Computed values

| Compound | Symmetry | Functional | Result |
|---|---|---|---|
| Ni2SiGe | Pmc21 | SevenNet-0 (machine-learned potential) | unit cell volume 103.4 Å³; number of atoms in the cell 8; volume per atom 12.92 Å³ |
| monoclinic C10Cl8 | P21/c | LDA | unit-cell volume 598.7 Å³; number of formula units Z 2 |